crystal & symmetry & functional & result \\
\hline
Ca2Sc2Sb2O & I4/mmm & r2SCAN meta-GGA & ⟨q_Bader⟩(Ca) 1.39 e; ⟨q_Bader⟩(Sc) 1.46 e; ⟨q_Bader⟩(Sb) -2.08 e; ⟨q_Bader⟩(O) -1.53 e \\
intermetallic ScAuZn4 & #191 & r2SCAN meta-GGA & ⟨q_Bader⟩(Sc) 1.52 e; ⟨q_Bader⟩(Au) -1.04 e; ⟨q_Bader⟩(Zn) -0.12 e \\
AgBi2Se4 & C2/m & r²SCAN+rVV10 & ⟨q_Bader⟩(Ag) 0.42 e; ⟨q_Bader⟩(Bi) 1.09 e; ⟨q_Bader⟩(Se) -0.65 e \\
La2MgCrO6 (lanthanum magnesium chromium oxide) & #12 & r²SCAN+U & ⟨q_Bader⟩(La) 2.15 e; ⟨q_Bader⟩(Mg) 1.75 e; ⟨q_Bader⟩(Cr) 2.08 e; ⟨q_Bader⟩(O) -1.35 e \\
Np2ZrS6 (neptunium zirconium sulfide) & #12 & r²SCAN+rVV10 & ⟨q_Bader⟩(Np) 2.03 e; ⟨q_Bader⟩(Zr) 2.22 e; ⟨q_Bader⟩(S) -1.05 e \\
FrRb4Br5 & Immm & r²SCAN+rVV10 & ⟨q_Bader⟩(Fr) 0.83 e; ⟨q_Bader⟩(Rb) 0.84 e; ⟨q_Bader⟩(Br) -0.84 e \\
C14H10F2N2O2 & P21/c & r²SCAN+rVV10 & ⟨q_Bader⟩(C) 0.28 e; ⟨q_Bader⟩(H) 0.17 e; ⟨q_Bader⟩(O) -1.24 e; ⟨q_Bader⟩(N) -0.89 e; ⟨q_Bader⟩(F) -0.69 e \\
intermetallic TaMn3Pt12 & #123 & r2SCAN meta-GGA & ⟨q_Bader⟩(Ta) 1.88 e; ⟨q_Bader⟩(Mn) 1.12 e; ⟨q_Bader⟩(Pt) -0.44 e \\
intermetallic Sc2Rh2Ga3Al & #8 & r2SCAN meta-GGA & ⟨q_Bader⟩(Sc) 1.60 e; ⟨q_Bader⟩(Rh) -1.91 e; ⟨q_Bader⟩(Ga) -0.24 e; ⟨q_Bader⟩(Al) 1.34 e \\
Zn2HfF8 (zinc hafnium fluoride) & #12 & r2SCAN meta-GGA & ⟨q_Bader⟩(Zn) 1.55 e; ⟨q_Bader⟩(Hf) 2.93 e; ⟨q_Bader⟩(F) -0.75 e \\
LiHfF5 (lithium hafnium fluoride) & #15 & r2SCAN meta-GGA & ⟨q_Bader⟩(Li) 0.92 e; ⟨q_Bader⟩(Hf) 2.93 e; ⟨q_Bader⟩(F) -0.77 e \\
intermetallic LaMg4Zn2 & #136 & r2SCAN meta-GGA & ⟨q_Bader⟩(La) 1.33 e; ⟨q_Bader⟩(Mg) 1.13 e; ⟨q_Bader⟩(Zn) -2.87 e \\
intermetallic CrMnIr6 & #123 & r2SCAN meta-GGA & ⟨q_Bader⟩(Cr) 1.15 e; ⟨q_Bader⟩(Mn) 1.01 e; ⟨q_Bader⟩(Ir) -0.36 e \\
intermetallic La2Mg3Cu2 & #12 & r2SCAN meta-GGA & ⟨q_Bader⟩(La) 1.07 e; ⟨q_Bader⟩(Mg) 0.61 e; ⟨q_Bader⟩(Cu) -1.98 e \\
FeRuRh4 & Pmmm & r2SCAN meta-GGA & ⟨q_Bader⟩(Fe) 0.65 e; ⟨q_Bader⟩(Ru) 0.18 e; ⟨q_Bader⟩(Rh) -0.21 e \\
intermetallic Mg4GaSn4 & #139 & r2SCAN meta-GGA & ⟨q_Bader⟩(Mg) 1.44 e; ⟨q_Bader⟩(Ga) -1.00 e; ⟨q_Bader⟩(Sn) -1.19 e \\